First-principles data

1. orthorhombic Sr5Ga2F16 (space group No. 68): r2SCAN shifted to the HSE06 gap RI (long-wavelength limit) 1.45, ε∞ 2.11, optical constant n at 589 nm 1.46, birefringence in the long-wavelength limit 0.007, birefringence (λ = 589 nm) 0.008, νd 110
2. monoclinic C6H18Cl4P2Re (space group No. 14): r2SCAN+rVV10 shifted to the HSE06 gap RI (long-wavelength limit) 1.81, ε∞ 3.27, optical constant n at 589 nm 1.86, birefringence in the long-wavelength limit 0.032, birefringence (λ = 589 nm) 0.046, νd 16
3. trigonal CsYW2O8 (space group No. 164): r2SCAN shifted to the HSE06 gap RI (long-wavelength limit) 1.70, ε∞ 2.90, optical constant n at 589 nm 1.73, birefringence in the long-wavelength limit 0.038, birefringence (λ = 589 nm) 0.040, νd 40